Simulation summary

crystal	space group	functional	remark	formation energy per atom [eV/atom]	experiment
Y2Pd3PtAl2	P3m1	DFT-r2SCAN	-	-1.1	-
potassium thallium plutonium bromide KTlPu2Br8	P2/m	r²SCAN+rVV10	-	-1.7	-
intermetallic CuAl	Pmma	DFT-r2SCAN	-	-0.2	CuAl (C2/m): formation enthalpy -9.8 kcal/mol, or -0.212 eV/atom (298 K)
rubidium titanium chloride Rb2TiCl6	P-3m1	DFT-r2SCAN	-	-2.1	Rb2TiCl6 (Fm-3m): formation enthalpy -1767 kJ/mol
La2InGa	P4/mmm	DFT-HSE06	doubtful: it includes the strain energy of another functional's geometry	-0.6	-
barium calcium scandium antimonide Ba2CaScSb2	P-4m2	DFT-r2SCAN	-	-0.9	-
Dy2CdTe4	Fd-3m	r²SCAN+rVV10	-	-1.3	-
Th3P4-type La3Te4	-	vdW-DF-cx	-	-1.6	-